DFT results

| compound | symmetry | functional | remark | total spin moment per formula unit [μB] |
|---|---|---|---|---|
| trigonal MnCaCs2Br6 | P-3m1, No. 164 | MGGAC | other calculations of this phase find no net moment | 5.00 |